First-principles data

We ran DFT (r2SCAN) on Sr2YbAmO6 (P21/c) and found that its distance between the nearest americium and oxygen atoms is 2.13 Å, its distance between the nearest ytterbium and oxygen atoms is 2.21 Å and its distance between the nearest strontium and oxygen atoms is 2.51 Å.
When Sc4Hf3O12 (P1) is calculated with r²SCAN shifted to the HSE06 gap, the refractive index extrapolated to infinite wavelength is 2.03, the ion-clamped dielectric constant is 4.12, the index of refraction n for 589 nm light is 2.06, the optical anisotropy Δn in the long-wavelength limit is 0.026, the refractive-index anisotropy at 589 nm is 0.028 and the Abbe number (νd) is 45.
We ran DFT (r2SCAN) on Ag3Ga5 (Pmm2) and found that its ε1 at 633 nm is -35 and its imaginary relative permittivity (2nk) at 633 nm is 18.
We ran r²SCAN and r²SCAN+rVV10 on CdAl4Sb4S (R3m) (remark: signs depend on the cell's orientation) and found that its electronic contribution to the Pockels coefficient r33 is 3.10 pm/V, its electronic contribution to the Pockels coefficient r22 is -1.91 pm/V, its electronic contribution to the Pockels coefficient r13 is -1.44 pm/V and its electronic contribution to the Pockels coefficient r51 is -1.45 pm/V.
We ran DFT (r2SCAN) on RuZn3 (I4/mmm) and found that its wavelength of the dip in reflectivity is 580 nm and its reflectance at the dip is 46 %.
When Hf2TiNiRh2Al3 (Amm2) is calculated with DFT (r2SCAN), the ħω_p (intraband, unscreened) is 2.17 eV, the lowest of the three principal unscreened plasma energies is 1.20 eV, the lowest volume plasmon energy Ep is 17.07 eV, the opaque-surface solar absorptance α_sol is 43 %, the visible light transmission (VLT) through a 10 nm film is 19 % and the energy width ΔE of the hyperbolic window is 0.00 eV.
When BaAlB4O8(OH)·H2O (C2/c) is calculated with DFT (r2SCAN), the Vzz at the Ba nucleus is 9.95 ×10²¹ V/m², the Ba quadrupolar asymmetry parameter ηQ is 0.65, the Ba NQCC (absolute value) is 56.8 MHz, the highest Ba NQR frequency is 30.3 MHz, the Vzz at the Al nucleus is -0.70 ×10²¹ V/m² and the Al quadrupolar asymmetry parameter ηQ is 0.38.
When Ti vacancy in Ba2ZrTiO6 (Fm-3m) is calculated with hybrid DFT (HSE06) (remark: further charges may be stable), the charge-state transition level (+1/0) referenced to the VBM is 1.05 eV, the charge-state transition level (+1/0) under the CBM is 2.82 eV, the charge-state transition level (0/-4) referenced to the VBM is 1.29 eV and the charge-state transition level (0/-4) under the CBM is 2.58 eV.